Computed values

NaCl-type BaTe
functional: HSE06
cell volume V (Z = 4): 350.0 Å³
volume per atom: 43.75 Å³

Cu3(BO3)2 in P-62m
functional: r2SCAN+U
cell volume V: 176.2 Å³
number of formula units Z: 1

BaMnGeS4 in Fdd2
functional: r2SCAN+rVV10
cell volume V (Z = 32): 5750 Å³

Mg3Zn2S4Te in P1
functional: PBEsol
cell volume V (10 atoms): 228.3 Å³

Ga2Al3N2As3 in Cm
functional: MACE-MPA-0+D3(BJ) (machine-learned potential)
remark: doubtful: it relaxed to a cell whose proportions differ from the given one's by over 8%
cell volume V: 336.4 Å³
number of formula units Z: 2

Co2TiSi in Fm-3m
functional: r2SCAN
cell volume V: 186.6 Å³
number of formula units Z: 4
volume per atom: 11.66 Å³

Ca3NiSi6 in P-3m1
functional: PBEsol
cell volume V (10 atoms): 199.7 Å³

CsIn3 in I-4m2
functional: r2SCAN
cell volume V (Z = 6): 862.8 Å³

Hf2FePd9 in P4/mmm
functional: r2SCAN
cell volume V (12 atoms): 184.1 Å³

SnB2TiS6 in R-3
functional: r2SCAN
cell volume V (hexagonal axes, 30 atoms): 604.5 Å³

Li2SrTaNbO7 in I4mm
functional: PBEsol
cell volume V: 281.7 Å³
number of atoms in the cell: 24

PtTa4C4Sn in P3m1
functional: PBEsol
cell volume V: 155.6 Å³
number of formula units Z: 1

TiOBr in Pmmn
functional: r2SCAN+D4
cell volume V: 113.2 Å³
number of formula units Z: 2
volume per atom: 18.87 Å³

Pt3TeSSe4 in Cm
functional: r2SCAN+D3(BJ)
cell volume V: 385.6 Å³
number of atoms in the cell: 18
volume per atom: 21.42 Å³

MgCd2SSe2 in Cmc21
functional: HSE06
cell volume V: 643.0 Å³
number of formula units Z: 4

BaCaMn4Bi4 in Pm
functional: PET-OMat-S (machine-learned potential)
remark: not the ground state
cell volume V (10 atoms): 269.0 Å³

Al2PAs in P3m1
functional: SevenNet-l3i5 (machine-learned potential)
cell volume V: 88.18 Å³
number of formula units Z: 1

Cs2V2O5 in C2/m
functional: r2SCAN+U
cell volume V (Z = 2): 315.0 Å³

orthorhombic BaTiO3
functional: PBEsol
cell volume V (10 atoms): 126.9 Å³
volume per atom: 12.69 Å³

Cs4SnSe4 in Pnma
functional: r2SCAN
cell volume V (Z = 4): 1575 Å³

Ru5Ir in P-6m2
functional: PBEsol
cell volume V (6 atoms): 80.66 Å³
volume per atom: 13.44 Å³

GeBiSbTe4 in I-4m2
functional: PBEsol
cell volume V (Z = 2): 437.7 Å³

Rb2TaNbO6 in Fm-3m
functional: WC
cell volume V: 521.6 Å³
number of atoms in the cell: 40
volume per atom: 13.04 Å³

MgTa2O6 in P42/mnm
functional: r2SCAN
cell volume V: 205.2 Å³
number of formula units Z: 2